When LiCaZn12 (space group Fm-3c) (spin-orbit: if heavy) is calculated with r2SCAN, the ρ<sub>ph</sub>(300 K) along the best-conducting direction (r2SCAN, SOC-corrected where applicable) is 23.41 micro-ohm cm, the resistivity anisotropy ρ<sub>max</sub>/ρ<sub>min</sub> (r2SCAN, with any spin-orbit correction) is 1.00, the ρ<sub>ph</sub>(77 K) from Ziman's formula (r2SCAN, with any SOC correction) is 4.02 micro-ohm cm, the r2SCAN phonon-limited temperature coefficient of resistivity α at 300 K with any correction for spin-orbit coupling is 0.358 % per K, the τ<sub>Drude</sub> (300 K, r2SCAN, SOC-corrected where applicable) is 16.9 fs and the ħω_p (r2SCAN, incl. any SOC correction) is 3.52 eV.
When Ti<sub>2</sub>GaN MAX phase is calculated with r2SCAN, the ρ<sub>ph</sub>(300 K) along the best-conducting direction (r2SCAN, SOC-corrected where applicable) is 21.00 micro-ohm cm.
When ScZr3Ru4 (space group Im-3m) (spin-orbit: if heavy) is calculated with r2SCAN, the ρ<sub>ph</sub>(300 K) along the best-conducting direction (r2SCAN, SOC-corrected where applicable) is 3.86 micro-ohm cm, the resistivity anisotropy ρ<sub>max</sub>/ρ<sub>min</sub> (r2SCAN, with any spin-orbit correction) is 1.00, the ρ<sub>ph</sub>(77 K) from Ziman's formula (r2SCAN, with any SOC correction) is 0.52 micro-ohm cm, the r2SCAN phonon-limited temperature coefficient of resistivity α at 300 K with any correction for spin-orbit coupling is 0.370 % per K, the Drude scattering time τ at 300 K is 45.6 fs and the Drude plasma frequency calculated with r2SCAN is 5.27 eV.
When TiZnAl<sub>2</sub> (space group P4/mmm) is calculated with r2SCAN, the ρ<sub>ph</sub>(300 K) along the best-conducting direction (r2SCAN, SOC-corrected where applicable) is 5.96 micro-ohm cm.